compound	space group	case	functional	remark	result
tetragonal Hf2Si (hafnium silicide)	I4/mcm	-	r²SCAN	-	Hf 5d projected DOS at the Fermi level (states/eV per Hf atom) 0.48; Si 3p projected DOS at the Fermi level (states/eV per Si atom) 0.085
tetragonal CrPt2Zn intermetallic	I4/mmm	-	r²SCAN	-	σ_abs/V for a small spherical nanoparticle in water at λ = 400–700 nm 11 μm²/μm³; σ_abs/V for a small spherical nanoparticle in water at λ = 700–1350 nm 2.7 μm²/μm³
Ga2GeTe4	I-4	-	r2SCAN and r2SCAN+rVV10	-	ion-clamped dielectric constant 11.5; vibrational part of the static dielectric constant 4.59; refr. index 3.39; optical anisotropy Δn 0.341; reflectivity below the band gap 0.297; optical polarizability 42.8 Å³ per formula unit
V2Te	P4/nmm	-	r2SCAN+rVV10	-	V 3d projected DOS at the Fermi level (states/eV per V atom) 0.69; Te 5s projected DOS at the Fermi level (states/eV per Te atom) 0.016; Te 5p projected DOS at the Fermi level (states/eV per Te atom) 0.18
BaLaIn4	F-43m	-	r²SCAN	-	V_zz(Ba) 0.00 ×10²¹ V/m²; V_zz(La) 0.00 ×10²¹ V/m²; V_zz(In) 7.58 ×10²¹ V/m²; indium electric field gradient (EFG) asymmetry parameter 0.00; In quadrupolar coupling constant C_Q (absolute value) 142 MHz; highest NQR transition frequency for In 23.6 MHz
GaSe2	P1	Ga vacancy, site 1a at 0 0 0	r2SCAN+rVV10 with HSE06 band edges	further charges may be stable	unpaired electron count at charge 0 1; unpaired electron count at charge -1 0.00; unpaired electron count at charge -2 1; unpaired electron count at charge -3 0.00
NaLiSnF6	P-31c	-	HSE06	-	calculated E_g 7.9 eV
tetragonal Ta3Cr2Ru intermetallic	P4/mmm	-	r²SCAN	-	real part ε_1 of the complex permittivity for 633 nm light 11; absorptive part ε_2 of the complex permittivity for 633 nm light 29